Calculated properties

At the HSE06 level, BiCuW2O8 [#2] shows a ΔH_f of -1.72 eV/atom.